Calculated properties

r2SCAN run on Re3Fe (P63/mmc) finished: unit cell volume (8 atoms) = 110.6 Å³
r2SCAN run on BiSbO2S (Cmc21) finished: unit cell volume (20 atoms) = 348.6 Å³, volume per atom = 17.43 Å³
SevenNet-0 (machine-learned potential) run on Rh3Co4Ag (Pmm2) finished: unit cell volume (8 atoms) = 105.3 Å³, volume per atom = 13.16 Å³
PBEsol run on HfTaN (Cmmm) finished: unit cell volume = 169.6 Å³, number of formula units Z = 4
r2SCAN run on CsNbS2 (P63/mmc) finished: unit cell volume = 181.2 Å³, number of formula units Z = 2, volume per atom = 22.65 Å³
GFN1-xTB (tight binding) run on CSi7 (P3m1) finished: unit cell volume (Z = 1) = 154.3 Å³, volume per atom = 19.28 Å³
r2SCAN run on Ir2Pt (Immm) finished: unit cell volume (Z = 2) = 87.73 Å³, volume per atom = 14.62 Å³
r2SCAN run on Y3ScCu4 (Im-3m) finished: unit cell volume (Z = 2) = 317.4 Å³
r2SCAN run on Ca16Si3BiSbTe7 (P1) finished: unit cell volume = 830.8 Å³, number of atoms in the cell = 28, volume per atom = 29.67 Å³
r2SCAN run on Rh4ZnB3 (Pmmm) finished: unit cell volume = 177.9 Å³, number of atoms in the cell = 16
LAK run on In5P4As (I-4m2) finished: unit cell volume = 546.2 Å³, number of formula units Z = 2
HSE06 run on MgCdTe2 (P-4m2) finished: unit cell volume = 137.9 Å³, number of formula units Z = 1
PBE+U run on CsV3F10 (Pmma) finished: unit cell volume (Z = 2) = 396.5 Å³
SCAN+rVV10 run on HfSn2Se6 (C2/m) finished: unit cell volume = 473.6 Å³, number of formula units Z = 2, volume per atom = 26.31 Å³
MACE-MPA-0 (machine-learned potential) run on W3Mo4 (C2/m) finished: unit cell volume (14 atoms) = 221.7 Å³
r2SCAN+rVV10 run on SrAsBr (P21/m) finished: unit cell volume (Z = 4) = 327.6 Å³
PBE run on ZrSiO4 (Pmc21) finished: unit cell volume = 210.3 Å³, number of formula units Z = 2
MS-PBEl run on Ni3PdGa8 (Pm-3m) finished: unit cell volume (12 atoms) = 187.0 Å³, volume per atom = 15.59 Å³
HSE06 run on LaAg2Ga2 (I4/mmm) finished: unit cell volume = 213.4 Å³, number of formula units Z = 2, volume per atom = 21.34 Å³
PBEsol run on Be (P63/mmc) finished: unit cell volume (2 atoms) = 15.71 Å³, volume per atom = 7.854 Å³
r2SCAN run on Ag2BiF6 (C2/m) finished: unit cell volume (Z = 2) = 298.6 Å³
MACE-MPA-0 (machine-learned potential) run on CaZrO3 (R-3c) finished: unit cell volume (hexagonal axes) = 408.9 Å³, number of atoms in the cell = 30
r2SCAN+rVV10 run on CsCu3TiS4 (P-43m) finished: unit cell volume (9 atoms) = 214.0 Å³, volume per atom = 23.78 Å³
r2SCAN+U run on Cu3Mn2F12·12H2O (P-1) finished: unit cell volume (53 atoms) = 452.1 Å³